Computed values

| crystal | space group | case | theory | result |
|---|---|---|---|---|
| ZnCN2 | I-42d | at 300 K | r2SCAN | phononic part of the thermal conductivity 6.4 W m⁻¹ K⁻¹; isotopically pure lattice thermal conductivity 6.5 W m⁻¹ K⁻¹; lattice thermal conductivity κL for 100 nm grains 4.1 W m⁻¹ K⁻¹; lattice contribution to the thermal diffusivity 3.0 mm²/s; CV 2.10 MJ/(m³ K); anharmonic phonon line width in % of frequency (heat-capacity-weighted average) 2.3 |
| AlVAsO6 | P42nm | at 300 K | r2SCAN+U | a-axis phonon thermal conductivity κph 22 W m⁻¹ K⁻¹; κL along b 22 W m⁻¹ K⁻¹; c-axis lattice thermal conductivity 25 W m⁻¹ K⁻¹ |
| Nb₃SeBr₇ | P3m1 | 300 K | r2SCAN+rVV10 | phononic part of the thermal conductivity 4.0 W m⁻¹ K⁻¹; isotopically pure lattice thermal conductivity 4.0 W m⁻¹ K⁻¹; lattice thermal conductivity κL for 100 nm grains 2.5 W m⁻¹ K⁻¹; lattice contribution to the thermal diffusivity 2.6 mm²/s; CV 1.52 MJ/(m³ K); anharmonic phonon line width in % of frequency (heat-capacity-weighted average) 0.93 |
| Sr2CrN3 | P-1 | at 300 K | r2SCAN | a-axis phonon thermal conductivity κph 3.3 W m⁻¹ K⁻¹; κL along b 4.4 W m⁻¹ K⁻¹; c-axis lattice thermal conductivity 4.8 W m⁻¹ K⁻¹ |
| ScNbPd2Sn2 | Pmn21 | at 600 K | r2SCAN | a-axis phonon thermal conductivity κph 5.3 W m⁻¹ K⁻¹; κL along b 4.5 W m⁻¹ K⁻¹; c-axis lattice thermal conductivity 5.3 W m⁻¹ K⁻¹ |
| SrCa₂WO₆ | R3 | 600 K | r2SCAN | phononic part of the thermal conductivity 2.0 W m⁻¹ K⁻¹; isotopically pure lattice thermal conductivity 2.0 W m⁻¹ K⁻¹; lattice thermal conductivity κL for 100 nm grains 1.7 W m⁻¹ K⁻¹; lattice contribution to the thermal diffusivity 0.75 mm²/s; CV 2.73 MJ/(m³ K); anharmonic phonon line width in % of frequency (heat-capacity-weighted average) 6.5 |
| BaYCuFeO₅ | P4mm | 600 K | r2SCAN+U | phononic part of the thermal conductivity 2.6 W m⁻¹ K⁻¹; isotopically pure lattice thermal conductivity 2.6 W m⁻¹ K⁻¹; lattice thermal conductivity κL for 100 nm grains 2.2 W m⁻¹ K⁻¹; lattice contribution to the thermal diffusivity 0.84 mm²/s; CV 3.05 MJ/(m³ K); anharmonic phonon line width in % of frequency (heat-capacity-weighted average) 6.7 |
| Zn₃B₇O₁₃F boracite | - | 600 K | r2SCAN | a-axis phonon thermal conductivity κph 3.4 W m⁻¹ K⁻¹; κL along b 3.4 W m⁻¹ K⁻¹; c-axis lattice thermal conductivity 3.9 W m⁻¹ K⁻¹ |
| Ba2Bi2O2Se3 | C2/m | at 300 K | r2SCAN+rVV10 | a-axis phonon thermal conductivity κph 1.1 W m⁻¹ K⁻¹; κL along b 2.5 W m⁻¹ K⁻¹; c-axis lattice thermal conductivity 1.1 W m⁻¹ K⁻¹ |
| Sr₂CaPtO₆ | P2₁/c | 300 K | r2SCAN | a-axis phonon thermal conductivity κph 2.3 W m⁻¹ K⁻¹; κL along b 2.4 W m⁻¹ K⁻¹; c-axis lattice thermal conductivity 2.6 W m⁻¹ K⁻¹ |
| Zn₂PdO₄ | Imma | 600 K | r2SCAN | phononic part of the thermal conductivity 7.4 W m⁻¹ K⁻¹; isotopically pure lattice thermal conductivity 7.4 W m⁻¹ K⁻¹; lattice thermal conductivity κL for 100 nm grains 4.6 W m⁻¹ K⁻¹; lattice contribution to the thermal diffusivity 2.1 mm²/s; CV 3.51 MJ/(m³ K); anharmonic phonon line width in % of frequency (heat-capacity-weighted average) 3.4 |
| Na₈SnSb₄ | Fd3̄m | 300 K | r2SCAN+rVV10 | phononic part of the thermal conductivity 0.95 W m⁻¹ K⁻¹; isotopically pure lattice thermal conductivity 0.95 W m⁻¹ K⁻¹; lattice thermal conductivity κL for 100 nm grains 0.72 W m⁻¹ K⁻¹; lattice contribution to the thermal diffusivity 0.73 mm²/s; CV 1.31 MJ/(m³ K); anharmonic phonon line width in % of frequency (heat-capacity-weighted average) 3.5 |
| stibivanite (VSb2O5) | C2/c | at 600 K | r2SCAN+U | a-axis phonon thermal conductivity κph 1.4 W m⁻¹ K⁻¹; κL along b 0.66 W m⁻¹ K⁻¹; c-axis lattice thermal conductivity 2.5 W m⁻¹ K⁻¹ |
| NdSe₂ | P2₁/c | 300 K | r2SCAN+rVV10 | a-axis phonon thermal conductivity κph 2.4 W m⁻¹ K⁻¹; κL along b 2.6 W m⁻¹ K⁻¹; c-axis lattice thermal conductivity 2.3 W m⁻¹ K⁻¹ |
| Ca4DyO(BO3)3 | Cm | at 300 K | r2SCAN | a-axis phonon thermal conductivity κph 1.4 W m⁻¹ K⁻¹ |
| LuBiO₃ | Pnma | 600 K | r2SCAN | a-axis phonon thermal conductivity κph 2.4 W m⁻¹ K⁻¹; κL along b 2.4 W m⁻¹ K⁻¹; c-axis lattice thermal conductivity 2.7 W m⁻¹ K⁻¹ |